DFT results

Sr3BiN in Pm-3m by r2SCANh => unit cell volume (Z = 1) 142.2 Å³
Pb1 S1 in P21/m, No. 11 by optB86b-vdW => volume of the conventional unit cell (Z = 4) 232.7 Å³
Ag1 Cr1 F5 in C2/c, No. 15 by r2SCAN => unit cell volume 368.8 Å³, number of atoms in the cell 28
Cu2 La1 Sb2 Sr1 in P-3m1, No. 164 by revTPSS => conventional cell volume 149.2 Å³, number of formula units Z 1
Co3 N4 Ti2 Y1 in C2/m, No. 12 by r2SCAN => volume of the conventional unit cell 1774 Å³, number of atoms in the cell 160, volume per atom 11.09 Å³
Ca2NI in R-3m by PBE => unit cell volume (hexagonal axes) 278.1 Å³, number of atoms in the cell 12
As1 Pd2 Sn1 Sr1 in Fmm2, No. 42 by PBEsol => unit cell volume 425.2 Å³, number of atoms in the cell 20
As2 Ba2 Cd1 in Cmc21, No. 36 by LDA => volume of the unit cell 613.8 Å³, number of atoms in the cell 20
In1 Pd2 in Pnma, No. 62 by PBEsol => cell volume 193.9 Å³, number of atoms in the cell 12
Ag1 Ga1 Ti2 in Fm-3m, No. 225 by r2SCAN => conventional cell volume 262.5 Å³, number of atoms in the cell 16
Ta in Fm-3m by vdW-DF-cx => cell volume 73.47 Å³, number of atoms in the cell 4
PbSiO4 in Pmn21 by MACE-MPA-0+D3(BJ) (machine-learned potential) => conventional cell volume (Z = 2) 131.1 Å³
NiAs-type MgTe in P63/mmc, No. 194 by HISS => unit cell volume 104.3 Å³, number of formula units Z 2, volume per atom 26.07 Å³
Cd16 Fe1 N32 Si15 in P1, No. 1 by r2SCAN => volume of the conventional unit cell (64 atoms) 764.2 Å³
As1 B3 In2 P4 in R3m, No. 160 by r2SCAN+D3(BJ) => conventional cell volume (hexagonal axes) 507.5 Å³, number of atoms in the cell 30, volume per atom 16.92 Å³
Cu1 F1 Se1 Sr1 in P4/nmm, No. 129 by HSE06 => conventional cell volume 147.8 Å³, number of formula units Z 2
Nb1 Pt2 in Immm, No. 71 by vdW-DF2 => unit cell volume 105.0 Å³, number of atoms in the cell 6, volume per atom 17.50 Å³
Ga1 Mg1 Si1 Y3 in I4/mmm, No. 139 by MS-B86bl => unit cell volume (Z = 4) 575.5 Å³
AlB2-type TaB2 in P6/mmm by r2SCAN+rVV10 => unit cell volume (Z = 1) 27.21 Å³
C1 Ge1 Si2 in P3m1, No. 156 by LDA => volume of the unit cell (Z = 2) 118.8 Å³
K1 Na1 Nb1 O6 Ta1 in Pmmm, No. 47 by PBEsol => unit-cell volume (10 atoms) 124.9 Å³
BaHf5Sn3 in I4/mmm by r2SCAN => unit cell volume (36 atoms) 970.2 Å³
HfNbN2 in P-6m2 by r2SCAN => conventional cell volume 44.23 Å³, number of atoms in the cell 4
Cl6 Hg1 K2 Sn1 in P4/mmm, No. 123 by MACE-MPA-0 (machine-learned potential) => cell volume V 322.4 Å³, number of atoms in the cell 10
Cd1 O6 Si1 Zn3 in R3m, No. 160 by PBEsol0+SOC => unit cell volume (hexagonal axes) 363.8 Å³, number of formula units Z 3
C1 Ta2 in R-3m, No. 166 by PBEsol => unit cell volume (hexagonal axes, 9 atoms) 123.4 Å³
As2 In2 Sr1 in P63/mmc, No. 194 by r2SCAN+rVV10 => cell volume (Z = 2) 280.8 Å³
C1 N1 Nb1 Zr1 in Pmm2, No. 25 by PBE => unit-cell volume (Z = 1) 48.52 Å³
Sn7Si in P-43m by PBE => conventional cell volume 274.3 Å³, number of formula units Z 1
Al4 Cu1 Sb3 Te2 in C2, No. 5 by PBE => unit cell volume (Z = 2) 588.2 Å³, volume per atom 29.41 Å³
Mg2Ge3O8 in P4332 by HSE06 => conventional cell volume 560.6 Å³, number of atoms in the cell 52
Ba1 Pt5 Sn2 in Immm, No. 71 by r2SCAN => volume of the unit cell 327.8 Å³, number of atoms in the cell 16